r²SCAN predicts that Pb at the Ge position (Pb_Ge) (next to 5 Ni and 4 Pt) in Ni3PtGe2 (P4mm, No. 99) (substituted fraction x = 1/8) has an electronic density of states near the Fermi level (within about 0.4 eV) of 0.315 states/eV per atom.

r²SCAN+D3(BJ) gives TaS2 (R-3m, No. 166) (uniaxially strained by -2.4% along [1-100], zero transverse strain) an average nearest-neighbour interatomic distance of 2.450 Å, a shortest S–neighbor distance in the first coordination shell of 2.450 Å and a maximum first-shell bond length around sulfur of 2.459 Å.

PBEsol+DMFT gives Sn3TiSSe7 (P3m1, No. 156) (under an applied pressure of 4 GPa) a largest local d moment surviving at long times in the paramagnet of 0.044 μ_B and a maximum short-time (τ = 0) d-shell moment of 1.452 μ_B.

r²SCAN+rVV10 predicts that Tl3Ca2USe6 (C2/m) (at 300 K) has a frequency ω at which the normalized cumulative κL of 100 nm grains reaches 50% of 26 1/cm and a frequency ω at which the normalized cumulative κL of 100 nm grains reaches 90% of 127 1/cm.

r²SCAN+SOC predicts that negative charge carriers (e⁻) in ordered Mg0.6Hg0.4Se (I-4m2, No. 119) has a (S²σ/τ)_max at T = 300 K of 1.5 ×10¹⁰ W/(m K² s), a (S²σ/τ)_max at T = 600 K of 4.0 ×10¹⁰ W/(m K² s) and a (S²σ/τ)_max at T = 900 K of 6.6 ×10¹⁰ W/(m K² s).

r²SCAN+rVV10 predicts that Al(HPO4)(H2PO4)·4H2O (P21, No. 4) has an EFG tensor eigenvalue Vzz for Al of 0.58 ×10²¹ V/m², a (Vxx − Vyy)/Vzz at the Al site of 0.44, an Al quadrupolar coupling constant CQ (absolute value) of 2.06 MHz and a highest nuclear quadrupole resonance frequency of aluminum of 0.596 MHz.

r²SCAN+rVV10 predicts that Ho5PbTe5 (C2/m, No. 12) has a heat of formation of -1.50 eV/atom.

r²SCAN+SOC gives LiCrW2O8 (C2/c) a Cr orbital magnetic moment (spin quantization axis along b) of -0.039 μ_B.

r²SCAN+rVV10 predicts that GeAsSe (C2/m, No. 12) (for T = 600 K) has an a-axis phonon thermal conductivity κph of 0.71 W/(m K), a LTC along the b-axis of 6.9 W/(m K) and a lattice thermal conductivity κl in the c direction of 2.4 W/(m K).

r²SCAN predicts that Y2CoGa3 (Cm) has a shear modulus μ of 54.3 GPa, an elastic modulus (E) of 133 GPa, a Poisson ratio of 0.22, a mass density of 6.33 g/cm3, a hydrostatic bulk modulus of 78.8 GPa and a universal anisotropy of 0.23.

HSE gives Al2Ga2As3Sb (Cmm2, No. 35) a cell volume per atom of 24.4 Å3/atom.

r²SCAN gives Y3GdO6 (C2, No. 5) (for T = 600 K) a grain-interior phonon thermal conductivity parallel to a at 100 nm grain size of 3.1 W/(m K), a b-axis lattice thermal conductivity of a single 100 nm grain of 3.2 W/(m K) and a lattice contribution to the thermal conductivity along c within one grain of size 100 nm of 3.2 W/(m K).

r²SCAN predicts that VCaNaO4 (Cmcm, No. 63) has a 3d-projected electron count per V site in the occupied bands of 3.0, a VBM-referenced center of mass of the occupied V 3d partial DOS of -2.83 eV, a 2p-projected electron count per O site in the occupied bands of 5.0 and a VBM-referenced center of mass of the occupied O 2p partial DOS of -1.72 eV.

r²SCAN+rVV10 predicts that the (102) surface of VS3 (P21/m) (ending in half a plane of S over S, V, S, S, half a plane of S and S) has a m_loc of the uppermost V sites of 1.04 μ_B.

r²SCAN predicts that CuSO4 (C2/c) (at 300 K) has a size of cubic forces relative to harmonic forces in per cent for classical thermal motion of 14, a percent of heat-carrying phonon scattering due to four-phonon processes of 22 and a percentage contribution of tunneling to thermal conductivity of 6.

r²SCAN+rVV10 gives PtK2Se2 (Immm, No. 71) a band-gap shift per unit pressure of 20.0 meV/GPa, a calculated derivative of the band gap with respect to ln V of -0.68 eV, a calculated direct-gap volume deformation potential aV of -1.21 eV and a hydrostatic bulk modulus of 34.0 GPa.

HSE gives VMnO2 (R-3m, No. 166) a calculated VBM–CBM gap of 2.27 eV.

HSE gives Ba3Ce2PaP6 (C2/m) a calculated bandgap Eg for a single spin orientation of 1.00 eV.

r²SCAN gives RuLa5Si2 (Pbam, No. 55) a wavelength at the reflectance minimum of 480 nm and a dip reflectance of 49 %.

PET-OMat-S (machine-learned potential) gives PdRuSc2 (Fm-3m, No. 225) a heat of formation of -0.75 eV/atom.

LDA gives MgCaAsCl (R-3m, No. 166) (under an applied pressure of 6 GPa) (remark: without LO-TO splitting) a maximum zone-center phonon frequency (no LO-TO splitting) of 324 1/cm.

r²SCAN predicts that RbAuS2O8 (P-1, No. 2) has a B/G ratio of 1.90, a longitudinal acoustic velocity of 2.95 km/s, a transverse speed of sound of 1.64 km/s, an average sound speed v_avg of 1.83 km/s, a Debye characteristic temperature of 222 K and a minimum lattice thermal conductivity κ_min of 0.57 W/(m K).

r²SCAN+rVV10 predicts that a self-trapped hole in HfS3 (Cmcm) (remark: no self-trapped carrier was found) has a self-trapping energy EST of 0.00 eV.

r²SCAN predicts that PdAs2O6 (Pmna, No. 53) has a mean Bader atomic volume of palladium of 20.8 Å³, a mean Bader atomic volume of arsenic of 8.2 Å³ and a mean Bader atomic volume of oxygen of 16.1 Å³.